Computed values

HSE12s gives LaCuSi3 in I4mm a volume of the conventional unit cell of 178.6 Å³, a number of formula units Z of 2 and a volume per atom of 17.86 Å³.
r2SCAN+rVV10 gives ZnAl$_{2}$Te$_{4}$ in P$\bar{4}$m2 a cell volume V (7 atoms) of 220.2 Å³ and a volume per atom of 31.45 Å³.
GGA-PBE predicts that Eu$_{2}$AlF$_{7}$ in P2$_{1}$/c has a volume of the unit cell (Z = 2) of 322.0 Å³ and a volume per atom of 16.10 Å³.
r2SCAN0 predicts that cubic BaF$_{2}$ has a unit cell volume (12 atoms) of 235.4 Å³.
PET-OMat-S (machine-learned potential) predicts that LiMgPdCd in F$\bar{4}$3m has a unit-cell volume of 277.3 Å³ and a number of atoms in the cell of 16.
rVV10+SOC gives B1 PbSe a cell volume (Z = 4) of 241.7 Å³.
r2SCAN+rVV10 predicts that CsLi$_{2}$Cl$_{2}$F in Cmcm has a conventional cell volume (Z = 4) of 565.4 Å³ and a volume per atom of 23.56 Å³.
MS2 gives SnSi5 in P3m1 a unit-cell volume of 133.3 Å³ and a number of atoms in the cell of 6.
r²SCAN gives IrS2 in P-1 a unit cell volume of 273.4 Å³ and a number of formula units Z of 5.
r²SCAN predicts that Ti$_{2}$PdRh$_{5}$ in I4/mmm has a unit-cell volume (Z = 2) of 225.7 Å³.
r²SCAN gives tetragonal Cu2ZnTiS4 in I-42m, No. 121 a volume of the unit cell of 301.1 Å³, a number of atoms in the cell of 16 and a volume per atom of 18.82 Å³.
PET-MAD-S 1.6 (machine-learned potential) predicts that YScGaN$_{3}$ in P3m1 has a unit-cell volume (6 atoms) of 70.28 Å³.
r²SCAN predicts that HfSiC$_{2}$ in R3m has a unit-cell volume (hexagonal axes, 12 atoms) of 157.2 Å³.
SevenNet-0 (machine-learned potential) gives EuAgTeF in P4/nmm a conventional cell volume (8 atoms) of 180.4 Å³.
HSE06+D3(BJ) gives La2GaSbTe6 in Cm (remark: doubtful: this method may have relaxed the cell to another structure than the given one) a cell volume V of 675.0 Å³, a number of atoms in the cell of 20 and a volume per atom of 33.75 Å³.
r²SCAN predicts that Sr3Zn3In2 in Cmcm has a volume of the conventional unit cell (32 atoms) of 890.2 Å³.